Calculated properties

1. C12H14I2N2O8 [P-1, #2]: r²SCAN+rVV10 shifted to the HSE06 gap refractive index at long wavelengths 1.75, electronic permittivity 3.07, refractive index at 589 nm 1.79, birefringence at long wavelengths 0.196, birefringence at 589 nm 0.217, Abbe number 27
2. LaAtBr [Cmcm, #63]: r²SCAN+rVV10 wavelength (dip in reflectance) 450 nm, reflectance (dip in reflectance) 13 %
3. Na4Lu(CO3)3F [Cc, #9]: DFT-r2SCAN formation energy -2.23 eV per atom
4. melt-quenched amorphous Al–La–O–N (26.2 at.% Al, 19 at.% La, 29.1 at.% O and 25.8 at.% N): r²SCAN+rVV10 (remark: a learned potential made the glass; this method failed its lab check; its conductivities tend to be low) Allen-Feldman thermal conductivity (100 K) 0.355 W/(m K), Allen-Feldman thermal conductivity (150 K) 0.516 W/(m K), Allen-Feldman thermal conductivity (200 K) 0.635 W/(m K), Allen-Feldman thermal conductivity (250 K) 0.721 W/(m K), Allen-Feldman thermal conductivity (400 K) 0.859 W/(m K), Allen-Feldman thermal conductivity (500 K) 0.902 W/(m K)
5. Ba8Sn3GeP8 [P1]: PET-MAD-S 1.6 (machine-learned potential) bulk modulus 37 GPa
6. Sr2NiAuP2 [P-6m2, #187]: DFT-r2SCAN reflectance (450 nm) 30 %, reflectance (550 nm) 38 %, reflectance (633 nm) 34 %, reflectance (650 nm) 34 %
7. Sc3Ag4Si4 [Immm, #71]: DFT-r2SCAN states at the Fermi level 0.40 per eV per atom
8. Al3In2GaP4As2 [Cm, #8]: DFT-r2SCAN hole mass (harmonic mean over directions) 0.264 m_e, energy of mixing from In5GaP4As2 and Al5GaP4As2 in the Cm structure 11.35 meV/atom
9. La2Ag3GaAl4 [P-4m2, #115]: DFT-r2SCAN reflectance (450 nm) 53 %, reflectance (550 nm) 53 %, reflectance (633 nm) 56 %, reflectance (650 nm) 55 %
10. Li5Ni4N4 [P-6m2, #187], (21-30) slab, no spin: DFT-r2SCAN surface energy 0.32 J/m²
11. Rb2PaI5Br [I4mm, #107]: DFT-HSE06 calculated least direct gap 3.23 eV
12. LaMnC2 [Amm2, #38]: DFT-r2SCAN quadrupole coupling size (Mn) 90.0 MHz, highest NQR line (Mn) 25.9 MHz, field gradient Vzz (C) 2.21 ×10²¹ V/m², field gradient's asymmetry (C) 0.85